Calculated properties

Formula & Space group & Method & Magnetic moment per formula unit [μB] \\
\hline
Mg2RuZn3 & R-3m & r²SCAN & 0.00 \\